When Ca2Ag2Zn3 in C2/m, no. 12 is calculated with DFT (r2SCAN), the second-order elastic constant C11 is 84.4 GPa, the second-order elastic constant C12 is 32.9 GPa, the second-order elastic constant C13 is 32.4 GPa, the second-order elastic constant C22 is 97.5 GPa, the second-order elastic constant C23 is 53.1 GPa and the second-order elastic constant C33 is 88.1 GPa.
When BaMn2(P2O7)2 in P-1, no. 2 is calculated with r2SCAN+U, the second-order elastic constant C11 is 156 GPa, the second-order elastic constant C12 is 60.2 GPa, the second-order elastic constant C13 is 18.8 GPa, the second-order elastic constant C22 is 157 GPa, the second-order elastic constant C23 is 22.1 GPa and the second-order elastic constant C33 is 84.9 GPa.